r2SCAN gives Ru2CrAl (#123) a Ru 4d projected DOS at the Fermi level (states/eV per Ru atom) of 0.89, a Cr 3d projected DOS at the Fermi level (states/eV per Cr atom) of 1.56 and an Al 3p projected DOS at the Fermi level (states/eV per Al atom) of 0.20.
r2SCAN gives Mg2Ni3Ir (#194) a Ni 3d projected DOS at the Fermi level (states/eV per Ni atom) of 0.58 and an Ir 5d projected DOS at the Fermi level (states/eV per Ir atom) of 0.56.
r2SCAN predicts that HfMn3Pd12 (P4/mmm) has a Hf 5d projected DOS at the Fermi level (states/eV per Hf atom) of 0.36, a Mn 3d projected DOS at the Fermi level (states/eV per Mn atom) of 0.19 and a Pd 4d projected DOS at the Fermi level (states/eV per Pd atom) of 0.61.
r2SCAN predicts that ScPt6Sb (P4/mmm) has a Sc 3d projected DOS at the Fermi level (states/eV per Sc atom) of 0.075, a Pt 5d projected DOS at the Fermi level (states/eV per Pt atom) of 0.45, a Sb 5s projected DOS at the Fermi level (states/eV per Sb atom) of 0.008 and a Sb 5p projected DOS at the Fermi level (states/eV per Sb atom) of 0.24.